* VP2O6 (C2/c), element: V: harmonic phonons in HSE06 (as a correction to r²SCAN's, with PBEsol+U's Born charges) one-dimensional root-mean-square displacement of vanadium at 0 K (HSE06) 0.0402 angstrom, one-dimensional root-mean-square displacement of vanadium at 298 K (HSE06) 0.07 angstrom